Simulation summary

In0.0625Ga0.9375P0.375Sb0.625/InP on InP(001) by HSE06 + SOC -> valence-band offset (In0.0625Ga0.9375P0.375Sb0.625 minus InP) 0.824 eV, computed band gap of In0.0625Ga0.9375P0.375Sb0.625 0.857 eV, computed band gap of InP 1.384 eV
Cd0.5Mg0.5S0.9375Te0.0625/In0.375Al0.625As0.9375P0.0625 on InP(110) by HSE06 + SOC -> valence-band offset (Cd0.5Mg0.5S0.9375Te0.0625 minus In0.375Al0.625As0.9375P0.0625) -1.210 eV, computed band gap of Cd0.5Mg0.5S0.9375Te0.0625 2.526 eV, computed band gap of In0.375Al0.625As0.9375P0.0625 1.581 eV